Calculations on hexagonal Al1 Ni2 Zr1 (space group No. 194) with vdW-DF3-opt1 yield a cell volume (Z = 2) of 114.4 Å³.